First-principles data

When IrFe4Hf (space group F-43m, cubic) is calculated with r²SCAN, the net magnetization is 1.51 T and the Fermi-level spin polarization is -45 %.
We ran r²SCAN on Co9Ge4B2 (space group I-42m, tetragonal) and found that its spectral bandwidth of optical hyperbolicity is 0.00 eV, its chroma C* is 6, its L* is 77, its a* value is 0.00, its b* component in CIE L*a*b* color space is 6 and its lowest plasma energy ħω_p over all polarisations is 2.00 eV.
We ran r²SCAN on NiHoGe (space group Pnma, orthorhombic) and found that its elastic constant C44 is 81.2 GPa, its elastic constant C55 is 69.2 GPa and its elastic constant C66 is 61.6 GPa.
We ran r²SCAN on AuPt2Si4 (space group R-3m, rhombohedral) and found that its ρλ product along the least favorable axis is 30.5 ×10⁻¹⁶ Ω m².
We ran r2SCAN+rVV10 on LiYB4H16 (space group P-42m, tetragonal) and found that its B–H nearest-neighbor distance is 1.20 Å, its Li–H nearest-neighbor distance is 2.03 Å and its Y–H nearest-neighbor distance is 2.30 Å.
We ran r2SCAN+rVV10 on LiBaAs (space group P-6m2) (at 600 K) and found that its median mean free path of heat-carrying phonons is 9.4 nm, its median v_g of heat-carrying phonons is 2.1 km s⁻¹ and its median lifetime of heat-carrying phonons is 4.4 ps.
We ran r2SCAN+rVV10 on SnIn3Te4 (space group I4/mmm, tetragonal) and found that its plasma frequency is 4.75 eV, its √⟨v_F²⟩ is 8.36 ×10⁵ m/s, its ρλ is 19.2 ×10⁻¹⁶ Ω m², its ħω_p,min is 4.51 eV, its largest principal plasma frequency is 5.18 eV and its product of bulk resistivity and mean free path (ρ_0λ) along the optimal axis is 17.6 ×10⁻¹⁶ Ω m².
We ran r2SCAN+U on NaMgFeF6 (space group P321) and found that its energy above the ground-state hull is 5 meV per atom and its crystal density is 3.29 g/cm³.
When the (001) face of Ti2BaO5 (space group C2/m, monoclinic) (terminated by half a plane of Ba, with O beneath) is calculated with r²SCAN, the Δz of surface Ba (positive away from the slab center) is -0.24 Å.
We ran r²SCAN on PtRhNi (space group Cm, monoclinic) and found that its orbital-resolved DOS at E_F for Ni 3d (eV⁻¹ per Ni atom) is 1.13, its orbital-resolved DOS at E_F for Rh 4d (eV⁻¹ per Rh atom) is 1.31 and its orbital-resolved DOS at E_F for Pt 5d (eV⁻¹ per Pt atom) is 0.76.
We ran r2SCAN+U+rVV10 on MnZnRbCl5 (space group C2/c, monoclinic) and found that its number of electrons in occupied 3p states per Cl atom is 5.7 and its mean energy of the filled chlorine 3p states measured from the valence band edge is -2.05 eV.
When the Ge–ZnS0.5Se0.25Te0.25 heterointerface, pseudomorphic on Ge(110) is calculated with HSE06 + spin-orbit coupling, the band offset VBM(first layer) − VBM(second layer) is 1.33 eV, the calculated energy gap of the first layer is 0.716 eV and the calculated energy gap of the second layer is 2.17 eV.